Calculated properties

| Crystal | Symmetry | Functional | Result |
|---|---|---|---|
| LaNi2B | P6222 | DFT (r2SCAN) | unscreened intraband plasma energy 2.47 eV; lowest principal unscreened plasma frequency 2.34 eV; lowest bulk plasmon energy 13.03 eV; plasmonic quality factor −ε1/ε2 at 633 nm 0.05; fraction of incident sunlight absorbed by an opaque specimen 42 %; T_lum (film thickness 10 nm) 18 % |
| monoclinic Ga7BN8 | Cm, #8 | r²SCAN+SOC | SOC-induced valence-band spin splitting 0.00 meV; SOC-induced conduction-band spin splitting 0.00 meV |